Within r²SCAN, Ba₈Zr₃Ta₄O₂₄ (space group No. 164) is found to have a density of 7.25 g/cm3, a decomposition energy ΔE_d (compound minus competing phases) of -4 meV atom⁻¹ and a cohesive energy of 6.85 eV atom⁻¹.

Within r2SCAN+U, alpha-PbCl2-type manganese(II) fluoride is found to have an electron occupation of the 3d subshell per manganese atom of 5.1, a mean energy of the filled manganese 3d states measured from the valence band edge of -1.39 eV, an electron occupation of the 2p subshell per fluorine atom of 5.7 and a mean energy of the filled fluorine 2p states measured from the valence band edge of -3.79 eV.